Pb3HgS2Te2 (P3m1); r2SCAN; lowest optical phonon at the zone centre (negative if imaginary): 16.03 cm⁻¹
GeSnS3Se (Pm); rVV10; lowest optical phonon at the zone centre (negative if imaginary): 73.80 cm⁻¹
Hf5Au3 (P4/mmm); PET-OMat-S (machine-learned potential); lowest optical phonon at the zone centre (negative if imaginary): 40.31 cm⁻¹
SrSi2-type barium disilicide, +1.5% biaxial strain in (001), no Poisson relaxation; r2SCAN; lowest optical phonon at the zone centre (negative if imaginary): 54.97 cm⁻¹
bismuth selenobromide (BiSeBr) (P21/m); PET-MAD-S 1.6+D3(BJ) (machine-learned potential); lowest optical phonon at the zone centre (negative if imaginary): 38.30 cm⁻¹
NaGaAs (C2/m); PET-OMat-S (machine-learned potential); lowest optical phonon at the zone centre (negative if imaginary): 79.14 cm⁻¹
Ta3AlC2 MAX phase, +1.5% [0001] uniaxial strain; PBEsol; lowest optical phonon at the zone centre (negative if imaginary): 47.76 cm⁻¹
In3Pb (Pm-3m); BEEF-vdW; lowest optical phonon at the zone centre (negative if imaginary): 44.19 cm⁻¹
potassium hexafluorotantalate (KTaF6) (R-3m); PBEsol; lowest optical phonon at the zone centre (negative if imaginary): -27.01 cm⁻¹; mean electronic relative permittivity: 2.122; long-wavelength refractive index (mean over directions): 1.457; birefringence (extraordinary less ordinary index): 0.014
alpha′-Ag3In (Pm-3m), +0.5% uniaxial strain along [111]; BEEF-vdW (remark: doubtful: the k-mesh, or the interpolation on it, may be too coarse); lowest optical phonon at the zone centre (negative if imaginary): 82.73 cm⁻¹
Al3NPAs (Imm2), P = 10 GPa; r2SCAN; lowest optical phonon at the zone centre (negative if imaginary): 98.74 cm⁻¹; mean lattice thermal conductivity at 300 K: 28.43 W/(m K); mean lattice thermal conductivity at 300 K with a single isotope of each element: 28.43 W/(m K)
Mg3ZnSeTe3 (Cm), biaxial ε_∥ = -0.75%, (100) plane; HSE06; lowest optical phonon at the zone centre (negative if imaginary): 42.28 cm⁻¹
Sn6SiO8 (F-43m), +1.12% shear strain between [110] and [001]; r2SCAN; lowest optical phonon at the zone centre (negative if imaginary): -47.22 cm⁻¹; mean electronic relative permittivity: 4.931
ZrSnO4 (I-4m2); PBEsol; lowest optical phonon at the zone centre (negative if imaginary): 137.9 cm⁻¹; mean lattice thermal conductivity at 300 K: 17.22 W/(m K); lattice thermal conductivity across the c axis at 300 K: 20.81 W/(m K); lattice thermal conductivity along the c axis at 300 K: 10.04 W/(m K); mean lattice thermal conductivity at 300 K with a single isotope of each element: 17.50 W/(m K)
Ba2AgN (R3m); PET-OMat-S (machine-learned potential); lowest optical phonon at the zone centre (negative if imaginary): 49.18 cm⁻¹
β-krypton difluoride, P = 1 GPa; rVV10; lowest optical phonon at the zone centre (negative if imaginary): 42.92 cm⁻¹
HfWSe4 (C2/m); rVV10; lowest optical phonon at the zone centre (negative if imaginary): 57.65 cm⁻¹
BaY4Ca (P4/mmm); r2SCAN; lowest optical phonon at the zone centre (negative if imaginary): 27.93 cm⁻¹
CaNi4AsP2 (P4/mmm); PBEsol; lowest optical phonon at the zone centre (negative if imaginary): 110.1 cm⁻¹; resistivity from phonons at 300 K (in the basal plane): 18.82 μΩ cm; resistivity from phonons at 300 K (along c): 23.38 μΩ cm; electron-phonon coupling constant λ: 0.343; electrons' mean free path at 300 K: 5.720 nm
Ta3P5 (Cmcm), +3% biaxial strain in (010), no Poisson relaxation; PBEsol (remark: doubtful: this method may have relaxed the cell to another structure than the given one); lowest optical phonon at the zone centre (negative if imaginary): 39.19 cm⁻¹
CaInSiH (P3m1); optB88-vdW; lowest optical phonon at the zone centre (negative if imaginary): 122.9 cm⁻¹
Y2Ga2AlN5 (R-3m), in the unit cell of Y2Sc2AlN5; PET-OMat-S (machine-learned potential); lowest optical phonon at the zone centre (negative if imaginary): -243.2 cm⁻¹
In2Ga2Se3Te (Cm), biaxial ε_∥ = +2%, (100) plane; HSE06+D3(BJ); lowest optical phonon at the zone centre (negative if imaginary): 45.47 cm⁻¹
Ta3Cu2 (I4/mmm), P = 4 GPa; EAM (force field); lowest optical phonon at the zone centre (negative if imaginary): 89.22 cm⁻¹